{"compound": "YAg3Zn2", "space_group": "P63/mmc", "method": "r²SCAN", "D(EF) [per eV per atom]": 0.43}